First-principles data

Compound; Symmetry; Case; Functional; Remark; Result
C5H4N4O; C2/c; -; r2SCAN+rVV10; -; "hole eff. mass (b direction) 3.2 mₑ; effective mass of holes at 17° to the c-axis 16 mₑ; m_h at 17° to the (100) plane normal 22 mₑ"
Bi₄GeTe₆S; P-3m1; -; HSE06 + SOC; -; "intrinsic carrier concentration n_i at T = 300 K 9.7e+17 per cm³; intrinsic carrier concentration n_i at T = 600 K 6.6e+18 per cm³; intrinsic carrier concentration n_i at T = 900 K 2e+19 per cm³"
Sn3GeO8; Immm; interstitial Ge, in the growth that favours it most; r2SCAN with HSE06 band edges; further charges may be stable; "formation energy E_f of the defect with charge +4 for a Fermi level at the top of the valence band -6.23 eV; formation energy E_f of the defect with charge +3 for a Fermi level at the top of the valence band -4.28 eV; formation energy E_f of the defect with charge +2 for a Fermi level at the top of the valence band -2.71 eV; formation energy E_f of the defect with charge 0 for a Fermi level at the top of the valence band 2.94 eV"
orthorhombic Li₃FeF₆; -; at T = 300 K; r2SCAN+U; -; "50% quantile of the κ_L-weighted phonon frequency distribution for a 100 nm grain size 61 cm^-1; 90% quantile of the κ_L-weighted phonon frequency distribution for a 100 nm grain size 187 cm^-1"
Sc₂IrPtGa₄; Amm2; -; r2SCAN; -; "CIELAB lightness 77; colour parameter a* 5; CIE 1976 b* coordinate 4; chroma (C*_ab) 7"
Y₂ZrGe₂; P4/mbm; -; r2SCAN; -; "zz component of the Ge electric-field-gradient tensor in its principal axis system 9.84 ×10²¹ V/m²; asymmetry parameter of the electric field gradient at Ge 0.30; unsigned quadrupole coupling constant (QCC) of Ge 46.6 MHz; highest Ge NQR frequency 7.72 MHz"
SnGeSi8; Cm; -; PBEsol; -; heat of formation 0.0 eV/atom
ScHfGa₃; Cmcm; -; r2SCAN; -; "R(450 nm) 50 %; R(550 nm) 49 %; R(633 nm) 51 %; R(650 nm) 52 %"
KBr₇; Cmcm; -; r2SCAN + SOC; -; "VB spin splitting 0.00 meV; valence-band spin-splitting strength α_v 0.00 eV Å; conduction-band spin splitting 0.00 meV; k-linear conduction-band spin-splitting coefficient 0.00 eV Å"
BiNi₂ScO₆; R3; -; r2SCAN+U; -; "density ρ 6.83 g/cm3; energy relative to competing phases 7 meV/atom"
RbCdPuBr₆; P-31c; -; r2SCAN+rVV10; -; "electron effective mass m_n* (density of states) 11 mₑ; effective density of states in the conduction band at 300 K 9.6e+20 per cm³; energy of the next same-spin conduction band above the lowest conduction band 0.00 eV; energy offset to the CBM of the other spin channel 1.34 eV; m_h* (DOS) 22 mₑ; effective density of states in the valence band at 300 K 2.6e+21 per cm³"
Li₃BiBr₆; C2; -; r2SCAN+rVV10; -; "⟨q_Bader⟩(Li) 0.91 e; ⟨q_Bader⟩(Bi) 1.52 e; ⟨q_Bader⟩(Br) -0.71 e"
PtPd₈As₂ (110) surface; C2/m; film thickness 3.8 Å; HSE06; -; electron work function 4.8 eV
AgSiAs; R3m; -; WC; -; calculated minimum vertical band gap 1.172 eV
Sr₂CuO₃; Immm; -1% isotropic strain within the (010) plane; PET-OMAD-S (machine-learned potential); without LO-TO splitting; highest-frequency Γ mode without LO–TO splitting 503 cm^-1
low-temperature monoclinic BaBiO₃; P2₁/c; -; r2SCAN + SOC; The undoped crystal's own electrons and holes change the coefficient by 10 μV/K or more up to 10¹⁸ per cm³ at 300 K, up to 10²⁰ at 600 K and up to 10²⁰ at 900 K, and the second set's often at heavier doping and lower temperature too. Those values, of which some even have their sign reversed, hang on the gap, and on giving electrons and holes the same relaxation time. r2SCAN usually makes a gap too narrow. HSE06 gives these bands a gap of 0.60 eV; "intrinsic S(300 K) along the σ_max axis -120 uV/K; intrinsic S(600 K) along the σ_max axis -69 uV/K; intrinsic S(900 K) along the σ_max axis -62 uV/K; S (undoped, second-best conducting axis, 300 K) 59 uV/K; S (undoped, second-best conducting axis, 600 K) 26 uV/K; S (undoped, second-best conducting axis, 900 K) -5 uV/K"
MgAu5In2; I4/mmm; -; r2SCAN; -; heat of formation -0.2 eV/atom
Mg4La2PtCu; Amm2; -; PBEsol; -; density of electronic states g(E) within roughly 0.4 eV on either side of the Fermi level 0.593 states/eV per atom
Tl₂PbIn₂Br₆; C2/m; -; r2SCAN+rVV10; -; "zz component of the Tl electric-field-gradient tensor in its principal axis system -4.89 ×10²¹ V/m²; asymmetry parameter of the electric field gradient at Tl 0.81; zz component of the Pb electric-field-gradient tensor in its principal axis system 6.25 ×10²¹ V/m²; asymmetry parameter of the electric field gradient at Pb 0.19; zz component of the In electric-field-gradient tensor in its principal axis system 0.94 ×10²¹ V/m²; asymmetry parameter of the electric field gradient at In 0.12"
Nb₃Sb₂Te₅; I-43m; bromine at the tellurium position, Wyckoff 12d, x = 0.25, y = 0.5, z = 0, optimal growth conditions for forming this defect; r2SCAN with HSE06 band edges; -; defect formation energy at mid-gap 1.10 eV
Gd₀.₆₂₅Y₀.₃₇₅AlO₃; Pnma; random substitutional alloy; r2SCAN; -; "energy of mixing 1.6 meV/atom; interaction parameter Ω 0.034 eV per shared site; density ρ 6.66 g/cm3; volume in excess of the Vegard's law prediction 0.0 %"
Ca₄Ga₂N; I4₁/amd; -; r2SCAN; -; ⟨ε_2^inter⟩ (800–2500 nm) 11
K2CdP2O7; C2/c; -; r2SCAN; -; "oxygen 2p occupation number per atom 5.1; O 2p-band center vs. VBM (occupied states) -2.58 eV"
CaMnC; P4/nmm; -; r2SCAN+rVV10; -; "average QTAIM atomic volume of Ca 18.8 Å³; average QTAIM atomic volume of Mn 9.6 Å³; average QTAIM atomic volume of C 16.4 Å³"